Calculated properties

C15H10O2 [P-1] | r2SCAN+rVV10 | E above hull 223 meV/atom | cohesive energy Ec 5.45 eV atom⁻¹ | mass density 1.47 g/cm^3
Rb4RhO4 [I4/m] | r2SCAN | E above hull 0.0 meV/atom | cohesive energy Ec 3.47 eV atom⁻¹ | mass density 3.98 g/cm^3